Simulation summary

Calculations on titanium tungsten aluminum carbide (TiW2AlC2) in P6_3/mmc with PBEsol+DMFT yield an electronic specific-heat coefficient γ of 6.582 mJ/(mol K²).
With r2SCAN meta-GGA, we obtain for V4Mo4Cr intermetallic in I4/mmm an E_above_hull of 46 meV atom⁻¹, a cohesive energy (E_coh) of 5.04 eV per atom, a density of states at the Fermi level of 0.67 per eV per atom, a Sommerfeld parameter γ from the bare DOS at EF of 14.31 mJ/(mol K²) and a D_calc of 8.36 g/cc.
With r2SCAN meta-GGA, we obtain for V6PtSn intermetallic in Pm-3 an E_above_hull of 65 meV atom⁻¹, a cohesive energy (E_coh) of 4.89 eV per atom, a density of states at the Fermi level of 1.03 per eV per atom, a Sommerfeld parameter γ from the bare DOS at EF of 19.36 mJ/(mol K²), a D_calc of 8.81 g/cc and an E_form (SOC) of -0.276 eV per atom.
Calculations on cadmium beryllium selenide (CdBeSe2) in I-42d with PET-OMAD-S (machine-learned potential) yield a wavenumber of the lowest-lying optical phonon at the Brillouin zone centre (negative if imaginary) of 62.05 1/cm, a mean linear expansion coefficient α at room temperature of 5.194 ×10⁻⁶ K⁻¹, a Grüneisen parameter at room temperature of 0.567, a Cp at room temperature of 88.80 J/(mol K) and an entropy (298.15 K) of 129.48 J/(mol K).
With r2SCAN meta-GGA, we obtain for Hf4CuInC2 in P-6m2 an E_above_hull of 105 meV atom⁻¹, a cohesive energy (E_coh) of 6.51 eV per atom, a density of states at the Fermi level of 0.57 per eV per atom, a Sommerfeld parameter γ from the bare DOS at EF of 10.72 mJ/(mol K²), a D_calc of 11.56 g/cc and an E_form (SOC) of -0.645 eV per atom.
With PBEsol+DMFT, we obtain for L21 GdPd2In an electronic specific-heat coefficient γ of 5.796 mJ/(mol K²).
Calculations on PrPdGa in Pnma with r2SCAN meta-GGA yield an E_above_hull of 0.0 meV atom⁻¹, a density of states at the Fermi level of 0.58 per eV per atom, a Sommerfeld parameter γ from the bare DOS at EF of 4.08 mJ/(mol K²) and a D_calc of 8.27 g/cc.
Calculations on Y2Pt2In intermetallic in P4/mbm with r2SCAN meta-GGA yield an E_above_hull of 31 meV atom⁻¹, a cohesive energy (E_coh) of 5.59 eV per atom, a density of states at the Fermi level of 0.59 per eV per atom, a Sommerfeld parameter γ from the bare DOS at EF of 6.90 mJ/(mol K²), a D_calc of 10.31 g/cc and an E_form (SOC) of -1.158 eV per atom.